Compound, Symmetry, Case, Method, "Defect formation energy ΔHD,q (q = +1, EF = EV) [eV]", "Defect formation energy ΔHD,q (q = 0, EF = EV) [eV]"
cubic Hf₃N₄, I-43d, "Li interstitial, in equilibrium with the phases into which the crystal would decompose", r²SCAN with HSE06 band edges, 4.05, 5.99